DFT results

With r²SCAN+D3(BJ)-ATM, we obtain for Hf4S2Se5Te (Pm) a calculated HOMO-LUMO gap of 0.138 eV.
With r²SCAN+rVV10, we obtain for Nd(NO3)(SO4)·3H2O (P21/m) a heat of formation of -1.48 eV per atom.
Calculations on Ca2MgIn6 (P-3m1) with r²SCAN yield a 5s-projected electron count per In site in the occupied bands of 1.3, a centre of gravity of the occupied In 5s states with respect to the Fermi energy of -5.28 eV, a 5p-projected electron count per In site in the occupied bands of 2.4 and a centre of gravity of the occupied In 5p states with respect to the Fermi energy of -2.71 eV.
With r²SCAN, we obtain for LaPdPO (P4/nmm) a spectral width of the hyperbolic regime of 1.29 eV and a mean imaginary part of the interband dielectric function from 800 to 2500 nm of 2.7.
Calculations on C12H13NOS (P21) with r²SCAN+rVV10 shifted to the HSE06 gap yield an index of refraction for b-polarized light (589 nm) of 1.74, a principal refractive index at 589 nm (axis nearly normal to the ab plane) of 1.83 and a 589 nm refractive index along an indicatrix axis inclined at 3° to a of 1.89.
With GGA-PBEsol, we obtain for SrCuZn2Sn (Imm2) a lowest Γ-point phonon frequency excluding acoustic modes (imaginary reported as negative) of 80.80 cm-1, an electron-phonon coupling strength λ of 0.486 and a mean free path of electrons at room temperature of 6.905 nm.
With r²SCAN, we obtain for Fe2NiPt3 (P4/mmm) a λ at the reflectance dip of 740 nm and a dip reflectance of 59 %.
Calculations on Ge7Si25 (P1) with r²SCAN yield a K/μ of 1.38, a longitudinal acoustic velocity of 7.70 km/s, a transverse wave speed cT of 4.67 km/s, a Debye sound velocity vD of 5.16 km/s, a θ_Debye of 560 K and a κL,min of 1.3 W/m-K.
Calculations on Pd3VTe4 (R3m) with r²SCAN+rVV10 yield a DOS(EF) (with SOC) of 0.44 per eV per atom.
Calculations on InSn (P4/mmm) (under uniaxial strain of +1% in the [100] direction) with HSE06 yield an electronic density of states near the Fermi level (within about 0.2 eV) of 0.439 states/eV per atom and a mean Fermi velocity ⟨vF⟩ of 12.16 10⁵ m/s.
With HSE06, we obtain for Y4BiSb3 (Cmmm) an electronic density of states near the Fermi level (within about 0.2 eV) of 0.089 states/eV per atom.
Calculations on NaAg2ZnBr6 (C2/c) with HSE06 yield a highest Br on-site moment magnitude within atom-centered spheres of 0.20 μ_B and a highest Ag on-site moment magnitude within atom-centered spheres of 0.16 μ_B.
With r²SCAN+rVV10, we obtain for GaSbO3 (R-3) a pressure derivative of the band gap of -112 meV/GPa, a calculated slope of Eg versus the natural logarithm of volume of 2.74 eV, a calculated volume deformation potential of the minimum direct band gap of 2.75 eV and an incompressibility K of 24.4 GPa.
Calculations on negative charge carriers (e⁻) in barium tetrafluoroberyllate (BaBeF4) (Pnma) with r²SCAN+SOC yield a Seebeck coefficient at room temperature and a carrier concentration of 1e+18 cm⁻³ of -415 μV/K, a Seebeck coefficient at room temperature and a carrier concentration of 1e+19 cm⁻³ of -223 μV/K and a Seebeck coefficient at room temperature and a carrier concentration of 1e+20 cm⁻³ of -74 μV/K.
With r²SCAN+U, we obtain for Li2CuHgF6 (P21/c) a heat of formation of -2.28 eV per atom.
With r²SCAN, we obtain for Sm-type gadolinium a real part of the dielectric constant at a wavelength of 633 nm of -0.03 and an imaginary dielectric function ε2(633 nm) of 15.
With r²SCAN+U, we obtain for MgFeMo2O8 (P2) a cell volume per atom of 11.0 Å³ per atom.
Calculations on κ-alumina with the RPA on two polymorphs yield a RPA correction to the energy relative to the starting structure of 0.0 meV/atom and a ΔE_RPA relative to the initial structure of 0.0 meV/atom.
Calculations on β-calcium metaphosphate with r²SCAN yield an αe of 2.80, a polaron binding energy E_pol (electron) of 187 meV, a m*_pol (electron) of 0.99 m_e and an effective LO phonon energy ħω_LO of 64 meV.
Calculations on V2WRe2 (R-3m) with r²SCAN yield a heat of formation of -0.28 eV per atom.
With PBEsol+SOC, we obtain for Sc3As2Te (P63/mmc) a resistivity ρa at room temperature of 14 μΩ-cm and a ρ (I ∥ c) at room temperature of 410 μΩ-cm.
Calculations on Al2TiO5 (Pnma) with HSE06 yield a calculated Eg^dir of 4.52 eV.
With DD-PBE0, we obtain for reidite (zirconium silicate) (+1.6% (001) biaxial strain) a calculated bandgap of 6.51 eV. Experimentally, unstrained ZrSiO4 (body-centred tetragonal, I41/amd) has a band gap of 6.5 eV (approximate experimental value).
With r²SCAN, we obtain for Co6RhIr (P-6m2) a spectral reflectance R(λ) at 450 nm of 69 %, a spectral reflectance R(λ) at 550 nm of 68 %, a spectral reflectance R(λ) at 633 nm of 66 % and a spectral reflectance R(λ) at 650 nm of 66 %.